Formula & Space group & Functional & Result \\
\hline
C16 Ca3 La1 Y4 & I4mm, No. 107 & PBEsol & cell volume V 692.5 Å³; number of atoms in the cell 48 \\
Ba2 Hf1 O6 Pd1 & Fm$\bar{3}$m, No. 225 & r2SCAN & unit cell volume 545.0 Å³; number of atoms in the cell 40 \\